Simulation summary

Ni$_{5}$Ga$_{2}$Al (space group Cmmm, no. 65) by r²SCAN → free-carrier plasma frequency 4.23 eV, square root of the mean-square Fermi velocity 4.21 ×10⁵ m/s, product of resistivity and mean free path 12.6 ×10⁻¹⁶ Ω m², minimum plasma frequency 3.41 eV, largest principal plasma frequency 4.80 eV, resistivity × MFP along the best axis 10.3 ×10⁻¹⁶ Ω m²